{"formula": "V2FeRh", "sg": "P4/mmm", "xc": "r²SCAN", "unit cell volume (4 atoms) [Å³]": 52.80, "volume per atom [Å³]": 13.20}
{"formula": "NiS2O7", "sg": "P21, No. 4", "xc": "r²SCAN+U", "unit cell volume (Z = 2) [Å³]": 258.4}
{"formula": "SnCuPdZr", "sg": "F-43m, No. 216", "xc": "AM05", "unit cell volume [Å³]": 269.7, "number of formula units Z": 4}
{"formula": "InLa2S4Cl", "sg": "C2/m, No. 12", "xc": "WC", "unit cell volume [Å³]": 368.4, "number of formula units Z": 2}
{"formula": "SnTiZr2O8", "sg": "C222, No. 21", "xc": "rigid-ion Morse (force field)", "unit cell volume (24 atoms) [Å³]": 319.9, "volume per atom [Å³]": 13.33}
{"formula": "ReMg4N4", "sg": "P-43m, No. 215", "xc": "PET-OMat-S (machine-learned potential)", "unit cell volume (Z = 1) [Å³]": 114.8}
{"formula": "RuAlO3", "sg": "Pc, No. 7", "xc": "r²SCAN", "unit cell volume (Z = 16) [Å³]": 769.6}
{"formula": "Nb2InK3O8", "sg": "P-3m1, No. 164", "xc": "SCAN+rVV10", "unit cell volume [Å³]": 226.6, "number of atoms in the cell": 14}
{"formula": "AgHgSI", "sg": "Pmma", "xc": "r²SCAN", "unit cell volume (Z = 4) [Å³]": 478.0, "volume per atom [Å³]": 29.87}
{"formula": "Ru5FeMn2", "sg": "Amm2, No. 38", "xc": "r²SCAN", "unit cell volume [Å³]": 212.8, "number of atoms in the cell": 16}
{"formula": "RhFe3Y2", "sg": "P63/mmc, No. 194", "xc": "r²SCAN", "unit cell volume (Z = 2) [Å³]": 206.3, "volume per atom [Å³]": 17.19}
{"formula": "InGaSb2", "sg": "P3m1", "xc": "PET-OMAD-S (machine-learned potential)", "unit cell volume [Å³]": 126.2, "number of formula units Z": 1}
{"formula": "BiTi4Sb3", "sg": "R3, No. 146", "xc": "HSE12s", "unit cell volume (hexagonal axes) [Å³]": 471.4, "number of atoms in the cell": 24}
{"formula": "LiPHF5", "sg": "P-1, No. 2", "xc": "r²SCAN", "unit cell volume (Z = 2) [Å³]": 174.9}
{"formula": "RuBaN2", "sg": "R3m, No. 160", "xc": "rev-vdW-DF2", "unit cell volume (hexagonal axes, Z = 3) [Å³]": 204.6}
{"formula": "SnZrS4", "sg": "Cmmm, No. 65", "xc": "PET-OMat-S (machine-learned potential)", "unit cell volume [Å³]": 284.2, "number of atoms in the cell": 12, "volume per atom [Å³]": 23.68}
{"formula": "HfZrSi2O8", "sg": "I-4m2", "xc": "GGA-PBE", "unit cell volume [Å³]": 267.2, "number of atoms in the cell": 24}
{"formula": "ZrI3", "sg": "Pmmn", "xc": "optB86b-vdW", "unit cell volume [Å³]": 594.4, "number of formula units Z": 4}
{"formula": "CoFeSi2", "sg": "P21, No. 4", "xc": "r²SCAN", "unit cell volume (Z = 2) [Å³]": 85.60}
{"formula": "Sn2Ag2Te3", "sg": "P21/c, No. 14", "xc": "r²SCAN+rVV10", "unit cell volume (Z = 2) [Å³]": 405.3}
{"formula": "Li4NbO4", "sg": "I4/m", "xc": "PET-MAD-S 1.6 (machine-learned potential)", "unit cell volume (Z = 2) [Å³]": 190.6, "volume per atom [Å³]": 10.59}
{"formula": "CsAlAsH", "sg": "P3m1", "xc": "DFT-LDA", "unit cell volume (4 atoms) [Å³]": 93.01}
{"formula": "ZrGe", "sg": "Cmcm, No. 63", "xc": "DFT-LDA", "unit cell volume [Å³]": 143.5, "number of atoms in the cell": 8}
{"formula": "Rb3Sc3PaTe8", "sg": "R-3m", "xc": "r²SCAN+rVV10", "unit cell volume (hexagonal axes) [Å³]": 1628, "number of formula units Z": 3, "volume per atom [Å³]": 36.18}